DFT results

crystal & space group & theory & harmonic heat capacity C$_{V}$ at 298 K (r2SCAN) [J/(mol K)] & experiment \\
\hline
GdGe₂₆Si₂₆Bi & R3m, #160 & r2SCAN, harmonic, at constant volume & 1166 & - \\
defect chalcopyrite ZnGa2S4 & I-4 & r2SCAN, harmonic, at constant volume & 155.4 & ZnGa2S4 (phase not stated): heat capacity = 164.6 J/(mol K) (300 K, smoothed values) \\